Simulation summary

Formula, Space group, Functional, Real part of the dielectric constant at a wavelength of 633 nm, Imaginary part of the relative permittivity at 633 nm
SnAu2Pd3, "Cmmm, no. 65", DFT (r2SCAN), -7.8, 15